Simulation summary

Ca2PbSi3O9 (space group P-1), at 600 K; r²SCAN; phonon thermal conductivity: 1.3 W/m·K; lattice thermal conductivity without isotope scattering: 1.3 W/m·K; κ_ph with boundary scattering for 100 nm grains: 1.2 W/m·K; phononic thermal diffusivity: 0.46 mm²/s; isochoric volumetric heat capacity: 2.79 MJ/(m³ K); anharmonic phonon linewidth as a percentage of phonon frequency (weighted by heat capacity): 5.0